DFT results

Task: estimate the r²SCAN result for Rb2Ni3GeF12 (R-3m) (remark: another spin order may be lower).
Answer: net moment 2.00 μB/formula unit

Task: estimate the r²SCAN result for Mg2AuGa3 (P3m1).
Answer: net magnetic moment 0.00 μB/formula unit

Q: What does r2SCAN+U give for rutile iron(II) fluoride?
A: The magnetic moment per formula unit is 0.00 μB.

Q: What does r²SCAN give for LaCo3P2 (C2/m)?
A: The total magnetic moment is 0.2 μB per formula unit.

Task: estimate the r²SCAN result for Sr4Cu2Mn3O8Se2 (I4/mmm).
Answer: net magnetic moment 11.19 μB per formula unit

Task: estimate the r²SCAN result for MnPd4B (Cmmm).
Answer: magnetic moment per formula unit 0.00 μB

Task: estimate the r2SCAN+rVV10 result for Tl5Se2Br (I4/mcm).
Answer: total magnetic moment 0.00 μB per formula unit

Q: What does r²SCAN give for V2PAsS6 (Cm) (remark: another spin order may be lower)?
A: The total magnetic moment is 4.00 μB per formula unit.

Q: What does r²SCAN give for IrIn (Pm-3m) (remark: the magnetic order is undecided)?
A: The total spin moment is 0.1 μB/formula unit.

Task: estimate the WC result for PdFe (Pm-3m) (remark: not the ground state).
Answer: magnetic moment 3.38 μB/formula unit

Q: What does r²SCAN give for Li2Rh4Sn3 (R-3m)?
A: The net moment is 0.00 μB/formula unit.

Task: estimate the r²SCAN result for CeTi14Sn4TcO40 (P1).
Answer: magnetic moment 0.00 μB/formula unit

Q: What does optB86b-vdW give for mitrofanovite Pt3Te4?
A: The magnetic moment is 0.00 μB/formula unit.

Task: estimate the r²SCAN result for CoMnN2 (R-3m).
Answer: magnetic moment 0.00 μB per formula unit

Task: estimate the GGA-PBEsol result for KMn8O16 (P4/n).
Answer: magnetic moment 0.00 μB/formula unit

Q: What does r²SCAN give for copper iron sulfide (R3m)?
A: The magnetic moment is 0.00 μB per formula unit.

Task: estimate the r2SCAN+rVV10 result for Ba2Mn2P2O (P6_3/mmc).
Answer: M_tot per f.u. 0.00 μB

Q: What does PBEsol+SOC give for FeCo5Ni2 (I4/mmm)?
A: The net magnetic moment is 12.12 μB/formula unit.

Task: estimate the r²SCAN result for NaCuCdF6 (P-31c).
Answer: total spin moment 2.00 μB per formula unit

Q: What does r²SCAN give for Hf6C5 (C2/m)?
A: The magnetic moment is 0.00 μB per formula unit.

Q: What does GGA-PBE give for Fe5Rh2Pd3 (P4/mmm) (remark: another spin order may be lower)?
A: The total magnetic moment per formula unit is 16.83 μB.

Task: estimate the r2SCAN+rVV10 result for HfTiSe3 (C2/m).
Answer: magnetic moment 0.01 μB/formula unit

Task: estimate the r²SCAN result for Ta2CrRh9 (P-3m1) (remark: another spin order may be lower).
Answer: total spin moment 2.02 μB per formula unit

Task: estimate the r²SCAN result for PuIrH3 (P-1).
Answer: net moment per formula unit 5.0 μB

Task: estimate the r²SCAN result for NaPu4O12 (C2/m).
Answer: total spin moment 9.00 μB per formula unit

Q: What does optB86b-vdW give for VNiSi (F-43m) (remark: another spin order may be lower)?
A: The total spin moment is 0.89 μB per formula unit.

Task: estimate the r²SCAN result for VSi17N24 (Pm) (remark: the magnetic order is undecided).
Answer: net moment per formula unit 1.00 μB

Q: What does r²SCAN give for Fe10Pt17Al3 (P-1)?
A: The net magnetic moment is 36.02 μB per formula unit.

Q: What does HSE06 give for Mg2Sc2Co (I4/mmm) (remark: other calculations of this phase find no net moment)?
A: The magnetic moment is 1.16 μB/formula unit.

Q: What does WC give for CsFeF6 (R-3) (remark: other calculations of this phase find no net moment)?
A: The total magnetic moment is 3.00 μB per formula unit.

Task: estimate the r2SCAN+U result for Ba3Co3O8 (P2_1/m).
Answer: magnetic moment per formula unit 0.00 μB

Q: What does HSE06 give for chalcopyrite TlCuS2 (I-42d)?
A: The M_tot per f.u. is 0.00 μB.